With r2SCAN+U, we obtain for CuGeO<sub>3</sub> (copper germanate) (Cc) (remark: the magnetic order is undecided) a total magnetic moment per formula unit of 1.0 μ_B.
With DFT-LDA, we obtain for Fe6BGe2 (P-62m) a total spin moment per formula unit of 12.44 μB.